Within DFT (r2SCAN), CoHf6As2 (P-62m, hexagonal) is found to have an EFG V_zz (Co) of 8.98 ×10²¹ V/m², a (V_xx − V_yy)/V_zz at the Co site of 0.00, a Co NQCC (absolute value) of 91.2 MHz, a maximum cobalt nuclear quadrupole resonance (NQR) frequency of 19.5 MHz, an EFG V_zz (As) of -3.19 ×10²¹ V/m² and a (V_xx − V_yy)/V_zz at the As site of 0.00.
Within r2SCAN+rVV10, TlSnSbBr6 (P42nm) is found to have an EFG V_zz (Tl) of 3.18 ×10²¹ V/m², a (V_xx − V_yy)/V_zz at the Tl site of 0.37, an EFG V_zz (Sn) of -1.63 ×10²¹ V/m², a (V_xx − V_yy)/V_zz at the Sn site of 0.34, an EFG V_zz (Sb) of -4.35 ×10²¹ V/m² and a (V_xx − V_yy)/V_zz at the Sb site of 0.48.
Within DFT (r2SCAN), Y4PSe3 (Cmmm) is found to have an EFG V_zz (P) of 0.32 ×10²¹ V/m² and a (V_xx − V_yy)/V_zz at the P site of 0.46.
Cr3Al2CuS8 (R3m, rhombohedral) was studied in DFT (r2SCAN), where its EFG V_zz (Cu) equals -0.29 ×10²¹ V/m², its (V_xx − V_yy)/V_zz at the Cu site equals 0.45, its Cu NQCC (absolute value) equals 1.53 MHz, its maximum copper nuclear quadrupole resonance (NQR) frequency equals 0.788 MHz, its EFG V_zz (Cr) equals 0.43 ×10²¹ V/m² and its (V_xx − V_yy)/V_zz at the Cr site equals 0.95.
Within r2SCAN+rVV10, SnNpK2Se4 (P2/m, monoclinic) is found to have an EFG V_zz (Sn) of 1.94 ×10²¹ V/m² and a (V_xx − V_yy)/V_zz at the Sn site of 0.03.
GaCuTi6 (P4/mmm, tetragonal) was studied in DFT (r2SCAN), where its EFG V_zz (Cu) equals 0.32 ×10²¹ V/m², its (V_xx − V_yy)/V_zz at the Cu site equals 0.54, its Cu NQCC (absolute value) equals 1.68 MHz, its maximum copper nuclear quadrupole resonance (NQR) frequency equals 0.881 MHz, its EFG V_zz (Ga) equals -0.21 ×10²¹ V/m² and its (V_xx − V_yy)/V_zz at the Ga site equals 0.56.
CuY2TlTe4 (Cmcm, orthorhombic) was studied in r2SCAN+rVV10, where its EFG V_zz (Tl) equals 7.22 ×10²¹ V/m², its (V_xx − V_yy)/V_zz at the Tl site equals 0.80, its EFG V_zz (Y) equals -0.32 ×10²¹ V/m², its (V_xx − V_yy)/V_zz at the Y site equals 0.52, its EFG V_zz (Cu) equals 2.22 ×10²¹ V/m² and its (V_xx − V_yy)/V_zz at the Cu site equals 0.83.
Sc6FeIn2 (P-62m) was studied in DFT (r2SCAN), where its EFG V_zz (Fe) equals 1.67 ×10²¹ V/m², its (V_xx − V_yy)/V_zz at the Fe site equals 0.00, its EFG V_zz (In) equals 17.7 ×10²¹ V/m², its (V_xx − V_yy)/V_zz at the In site equals 0.00, its In NQCC (absolute value) equals 331 MHz and its maximum indium nuclear quadrupole resonance (NQR) frequency equals 55.1 MHz.
Within DFT (r2SCAN), AlNi6Mg5 (Immm, orthorhombic) is found to have an EFG V_zz (Al) of -0.20 ×10²¹ V/m², a (V_xx − V_yy)/V_zz at the Al site of 0.25, an Al NQCC (absolute value) of 0.714 MHz and a maximum aluminum nuclear quadrupole resonance (NQR) frequency of 0.211 MHz.
SnFr2As2S6 (P-3m1, trigonal) was studied in r2SCAN+rVV10, where its EFG V_zz (Fr) equals -2.73 ×10²¹ V/m², its (V_xx − V_yy)/V_zz at the Fr site equals 0.00, its EFG V_zz (Sn) equals -1.52 ×10²¹ V/m², its (V_xx − V_yy)/V_zz at the Sn site equals 0.00, its EFG V_zz (As) equals -20.7 ×10²¹ V/m² and its (V_xx − V_yy)/V_zz at the As site equals 0.00.
Within DFT (r2SCAN), Ga9Ag2Sr3 (Immm, orthorhombic) is found to have an EFG V_zz (Ag) of -1.47 ×10²¹ V/m² and a (V_xx − V_yy)/V_zz at the Ag site of 0.47.
Ni2MnCa2 (C2/m, monoclinic) was studied in DFT (r2SCAN), where its EFG V_zz (Mn) equals 6.34 ×10²¹ V/m², its (V_xx − V_yy)/V_zz at the Mn site equals 0.84, its Mn NQCC (absolute value) equals 50.6 MHz and its maximum manganese nuclear quadrupole resonance (NQR) frequency equals 13.7 MHz.
MnSi2 (P4/mmm, tetragonal) was studied in DFT (r2SCAN), where its EFG V_zz (Mn) equals -0.44 ×10²¹ V/m², its (V_xx − V_yy)/V_zz at the Mn site equals 0.00, its Mn NQCC (absolute value) equals 3.49 MHz, its maximum manganese nuclear quadrupole resonance (NQR) frequency equals 1.05 MHz, its EFG V_zz (Si) equals -2.90 ×10²¹ V/m² and its (V_xx − V_yy)/V_zz at the Si site equals 0.00.
Within DFT (r2SCAN), NpLi5O6 (C2/m, monoclinic) is found to have an EFG V_zz (Np) of 18.8 ×10²¹ V/m² and a (V_xx − V_yy)/V_zz at the Np site of 0.24.
Within DFT (r2SCAN), Sn3Pt4Sr2Sb (P-4m2, tetragonal) is found to have an EFG V_zz (Sr) of -0.80 ×10²¹ V/m², a (V_xx − V_yy)/V_zz at the Sr site of 0.76, a Sr NQCC (absolute value) of 5.89 MHz, a maximum strontium nuclear quadrupole resonance (NQR) frequency of 0.933 MHz, an EFG V_zz (Sb) of -15.3 ×10²¹ V/m² and a (V_xx − V_yy)/V_zz at the Sb site of 0.00.
Within r2SCAN+rVV10, SnAc2Br8 (C2/m, monoclinic) is found to have an EFG V_zz (Ac) of -14.3 ×10²¹ V/m², a (V_xx − V_yy)/V_zz at the Ac site of 0.72, an EFG V_zz (Sn) of 5.55 ×10²¹ V/m² and a (V_xx − V_yy)/V_zz at the Sn site of 0.39.
Within r2SCAN+rVV10, C13H9ClN4OS (P-1, triclinic) is found to have an EFG V_zz (O) of 13.7 ×10²¹ V/m², a (V_xx − V_yy)/V_zz at the O site of 0.23, an O NQCC (absolute value) of 8.50 MHz, a maximum oxygen nuclear quadrupole resonance (NQR) frequency of 2.52 MHz, an EFG V_zz (S) of -23.9 ×10²¹ V/m² and a (V_xx − V_yy)/V_zz at the S site of 0.77.
ZnP2N4 (R-3, rhombohedral) was studied in DFT (r2SCAN), where its EFG V_zz (Zn) equals 3.29 ×10²¹ V/m², its (V_xx − V_yy)/V_zz at the Zn site equals 0.90, its Zn NQCC (absolute value) equals 9.69 MHz and its maximum zinc nuclear quadrupole resonance (NQR) frequency equals 2.61 MHz.
KFePt3O8 (Cm) was studied in DFT (r2SCAN), where its EFG V_zz (K) equals 3.02 ×10²¹ V/m², its (V_xx − V_yy)/V_zz at the K site equals 0.46, its K NQCC (absolute value) equals 4.40 MHz, its maximum potassium nuclear quadrupole resonance (NQR) frequency equals 2.28 MHz, its EFG V_zz (Fe) equals -2.48 ×10²¹ V/m² and its (V_xx − V_yy)/V_zz at the Fe site equals 0.24.
AlIn3Ca6 (P2_1/m, monoclinic) was studied in DFT (r2SCAN), where its EFG V_zz (Al) equals 1.91 ×10²¹ V/m², its (V_xx − V_yy)/V_zz at the Al site equals 0.60, its Al NQCC (absolute value) equals 6.76 MHz and its maximum aluminum nuclear quadrupole resonance (NQR) frequency equals 1.91 MHz.
Within r2SCAN+U, CeCaLiCl6 (P-31c, trigonal) is found to have an EFG V_zz (Li) of -0.022 ×10²¹ V/m², a (V_xx − V_yy)/V_zz at the Li site of 0.00, a Li NQCC (absolute value) of 0.022 MHz, a maximum lithium nuclear quadrupole resonance (NQR) frequency of 0.011 MHz, an EFG V_zz (Ca) of 0.081 ×10²¹ V/m² and a (V_xx − V_yy)/V_zz at the Ca site of 0.00.
ZrInKF6 (P-31c, trigonal) was studied in DFT (r2SCAN), where its EFG V_zz (K) equals 1.56 ×10²¹ V/m², its (V_xx − V_yy)/V_zz at the K site equals 0.00, its K NQCC (absolute value) equals 2.28 MHz, its maximum potassium nuclear quadrupole resonance (NQR) frequency equals 1.14 MHz, its EFG V_zz (In) equals 2.72 ×10²¹ V/m² and its (V_xx − V_yy)/V_zz at the In site equals 0.00.
Ba2MgPt3Ga4 (P-4m2) was studied in DFT (r2SCAN), where its EFG V_zz (Ba) equals 3.31 ×10²¹ V/m², its (V_xx − V_yy)/V_zz at the Ba site equals 0.22, its Ba NQCC (absolute value) equals 18.9 MHz, its maximum barium nuclear quadrupole resonance (NQR) frequency equals 9.53 MHz, its EFG V_zz (Mg) equals 0.16 ×10²¹ V/m² and its (V_xx − V_yy)/V_zz at the Mg site equals 0.00.
Within r2SCAN+rVV10, PbRb2Cl4F2 (C2/m, monoclinic) is found to have an EFG V_zz (Cl) of 18.4 ×10²¹ V/m², a (V_xx − V_yy)/V_zz at the Cl site of 0.09, a Cl NQCC (absolute value) of 36.3 MHz, a maximum chlorine nuclear quadrupole resonance (NQR) frequency of 18.2 MHz, an EFG V_zz (F) of 13.8 ×10²¹ V/m² and a (V_xx − V_yy)/V_zz at the F site of 0.13.
PdNiTi2 (Pm, monoclinic) was studied in DFT (r2SCAN), where its EFG V_zz (Ni) equals -0.71 ×10²¹ V/m², its (V_xx − V_yy)/V_zz at the Ni site equals 0.34, its Ni NQCC (absolute value) equals 2.79 MHz, its maximum nickel nuclear quadrupole resonance (NQR) frequency equals 1.42 MHz, its EFG V_zz (Pd) equals -0.90 ×10²¹ V/m² and its (V_xx − V_yy)/V_zz at the Pd site equals 0.67.
Within r2SCAN+rVV10, Ac2SrS4 (I-42d, tetragonal) is found to have an EFG V_zz (Sr) of 2.64 ×10²¹ V/m², a (V_xx − V_yy)/V_zz at the Sr site of 0.00, a Sr NQCC (absolute value) of 19.5 MHz, a maximum strontium nuclear quadrupole resonance (NQR) frequency of 3.25 MHz, an EFG V_zz (Ac) of 12.3 ×10²¹ V/m² and a (V_xx − V_yy)/V_zz at the Ac site of 0.34.
ScPdAcTe3 (P2_1/m, monoclinic) was studied in r2SCAN+rVV10, where its EFG V_zz (Pd) equals 1.20 ×10²¹ V/m², its (V_xx − V_yy)/V_zz at the Pd site equals 0.02, its Pd NQCC (absolute value) equals 19.1 MHz, its maximum palladium nuclear quadrupole resonance (NQR) frequency equals 5.74 MHz, its EFG V_zz (Sc) equals -1.03 ×10²¹ V/m² and its (V_xx − V_yy)/V_zz at the Sc site equals 0.51.
Within DFT (r2SCAN), ilmenite-type SnZnO3 is found to have an EFG V_zz (Zn) of 3.57 ×10²¹ V/m², a (V_xx − V_yy)/V_zz at the Zn site of 0.00, a Zn NQCC (absolute value) of 10.5 MHz, a maximum zinc nuclear quadrupole resonance (NQR) frequency of 3.16 MHz, an EFG V_zz (Sn) of 4.83 ×10²¹ V/m² and a (V_xx − V_yy)/V_zz at the Sn site of 0.00.
Ag2Sc6CO (Fm-3m, cubic) was studied in DFT (r2SCAN), where its EFG V_zz (O) equals 0.00 ×10²¹ V/m².
Within DFT (r2SCAN), Al2ZnY (Cmcm, orthorhombic) is found to have an EFG V_zz (Zn) of -1.86 ×10²¹ V/m², a (V_xx − V_yy)/V_zz at the Zn site of 0.81, a Zn NQCC (absolute value) of 5.49 MHz and a maximum zinc nuclear quadrupole resonance (NQR) frequency of 1.50 MHz.
Within DFT (r2SCAN), Sn2InSc (P4/mmm, tetragonal) is found to have an EFG V_zz (Sc) of -0.11 ×10²¹ V/m², a (V_xx − V_yy)/V_zz at the Sc site of 0.00, a Sc NQCC (absolute value) of 0.576 MHz, a maximum scandium nuclear quadrupole resonance (NQR) frequency of 0.123 MHz, an EFG V_zz (In) of 6.66 ×10²¹ V/m² and a (V_xx − V_yy)/V_zz at the In site of 0.00.
MgLaCsBr6 (P-31c, trigonal) was studied in r2SCAN+rVV10, where its EFG V_zz (Cs) equals -3.50 ×10²¹ V/m², its (V_xx − V_yy)/V_zz at the Cs site equals 0.00, its Cs NQCC (absolute value) equals 0.290 MHz, its maximum cesium nuclear quadrupole resonance (NQR) frequency equals 0.062 MHz, its EFG V_zz (La) equals 3.18 ×10²¹ V/m² and its (V_xx − V_yy)/V_zz at the La site equals 0.00.